Crystal & Space group & Method & Result \\
\hline
nickel(III) sulfide (Ni$_{2}$S$_{3}$) & R$\bar{3}$ & r2SCAN & distance to the convex hull 90 meV/atom; atomisation energy per atom 4.01 eV/atom; electronic DOS g(E$_{F}$) 0.31 per eV per atom; γ$_{band}$ 3.70 mJ/(mol K²); ρ 4.52 g/cc \\
RhSb$_{2}$Sr$_{6}$ & P$\bar{6}$2m & r2SCAN+rVV10 & distance to the convex hull 57 meV/atom; atomisation energy per atom 3.30 eV/atom; electronic DOS g(E$_{F}$) 0.57 per eV per atom; γ$_{band}$ 12.06 mJ/(mol K²); ρ 4.64 g/cc \\
Bi3SbAs4 & Pm-3m & r2SCAN+rVV10 & distance to the convex hull 65 meV/atom; atomisation energy per atom 2.81 eV/atom; electronic DOS g(E$_{F}$) 0.12 per eV per atom; γ$_{band}$ 2.24 mJ/(mol K²); ρ 8.39 g/cc; formation energy with SOC 0.058 eV/atom \\
AgIn$_{3}$Mg$_{3}$Rh$_{2}$ & P$\bar{6}$2m & r2SCAN & distance to the convex hull 82 meV/atom; atomisation energy per atom 3.22 eV/atom; electronic DOS g(E$_{F}$) 0.40 per eV per atom; γ$_{band}$ 8.37 mJ/(mol K²); ρ 7.45 g/cc \\
Co$_{2}$La$_{6}$Sn & C2/m & r2SCAN & distance to the convex hull 79 meV/atom; atomisation energy per atom 4.25 eV/atom; electronic DOS g(E$_{F}$) 0.73 per eV per atom; γ$_{band}$ 15.57 mJ/(mol K²); ρ 6.81 g/cc; formation energy with SOC -0.216 eV/atom \\
RhV & Cmmm & r2SCAN & distance to the convex hull 0.0 meV/atom; atomisation energy per atom 5.50 eV/atom; electronic DOS g(E$_{F}$) 0.46 per eV per atom; γ$_{band}$ 2.16 mJ/(mol K²); ρ 9.51 g/cc \\
Cu$_{2}$Ni$_{2}$Sc$_{3}$ & C2/m & r2SCAN & distance to the convex hull 106 meV/atom; atomisation energy per atom 4.43 eV/atom; electronic DOS g(E$_{F}$) 0.58 per eV per atom; γ$_{band}$ 9.52 mJ/(mol K²); ρ 5.67 g/cc \\
Mg$_{3}$PdRh$_{2}$ & Cmmm & r2SCAN & distance to the convex hull 0.0 meV/atom; atomisation energy per atom 3.93 eV/atom; electronic DOS g(E$_{F}$) 0.38 per eV per atom; γ$_{band}$ 5.34 mJ/(mol K²); ρ 7.11 g/cc \\
Fe$_{2}$Ti$_{3}$Zn$_{3}$ & P$\bar{6}$2m & r2SCAN & distance to the convex hull 125 meV/atom; atomisation energy per atom 3.61 eV/atom; electronic DOS g(E$_{F}$) 0.72 per eV per atom; γ$_{band}$ 13.60 mJ/(mol K²); ρ 6.44 g/cc \\
Bi$_{2}$Pd$_{8}$Te & C2/m & r2SCAN & distance to the convex hull 33 meV/atom; atomisation energy per atom 3.84 eV/atom; electronic DOS g(E$_{F}$) 0.37 per eV per atom; γ$_{band}$ 9.5 mJ/(mol K²); ρ 11.91 g/cc; formation energy with SOC -0.194 eV/atom \\
As$_{2}$La$_{2}$O$_{2}$TiZn & P$\bar{4}$m2 & r2SCAN & distance to the convex hull 94 meV/atom; atomisation energy per atom 5.31 eV/atom; electronic DOS g(E$_{F}$) 0.48 per eV per atom; γ$_{band}$ 9.04 mJ/(mol K²); ρ 6.15 g/cc \\
IrNiRh$_{2}$ & P4mm & r2SCAN & distance to the convex hull 41 meV/atom; atomisation energy per atom 5.64 eV/atom; electronic DOS g(E$_{F}$) 1.04 per eV per atom; γ$_{band}$ 9.80 mJ/(mol K²); ρ 14.48 g/cc; formation energy with SOC 0.015 eV/atom \\
Co$_{4}$P$_{2}$Y & P4$_{2}$/mnm & r2SCAN & distance to the convex hull 73 meV/atom; atomisation energy per atom 4.95 eV/atom; electronic DOS g(E$_{F}$) 0.52 per eV per atom; γ$_{band}$ 8.54 mJ/(mol K²); ρ 7.12 g/cc \\
Au$_{2}$Co$_{2}$Zr$_{7}$ & Imm2 & r2SCAN & distance to the convex hull 83 meV/atom; atomisation energy per atom 5.40 eV/atom; electronic DOS g(E$_{F}$) 0.78 per eV per atom; γ$_{band}$ 20.4 mJ/(mol K²); ρ 8.64 g/cc; formation energy with SOC -0.310 eV/atom \\
Au2In3Ga9 & Immm & r2SCAN & distance to the convex hull 120 meV/atom; atomisation energy per atom 2.83 eV/atom; electronic DOS g(E$_{F}$) 0.34 per eV per atom; γ$_{band}$ 11.3 mJ/(mol K²); ρ 8.14 g/cc; formation energy with SOC -0.008 eV/atom \\
Ni$_{5}$Pd$_{7}$ & C2/m & r2SCAN & distance to the convex hull 32 meV/atom; atomisation energy per atom 4.32 eV/atom; electronic DOS g(E$_{F}$) 0.79 per eV per atom; γ$_{band}$ 22.2 mJ/(mol K²); ρ 10.72 g/cc \\